DFT results

Formula	Method	Remark	Vibrational entropy at 300 K [k_B per atom]	Zero-point vibrational energy [meV atom⁻¹]
glassy Zr–N (80 at.% Zr and 20 at.% N)	DFT (r2SCAN)	a learned potential made the glass	3.76	38.9